Calculated properties

PBEsol run on sodium molybdenum oxide (NaMoO2) (space group R-3m, No. 166) finished: volume of the unit cell (hexagonal axes, 12 atoms) = 122.6 Å³, volume per atom = 10.22 Å³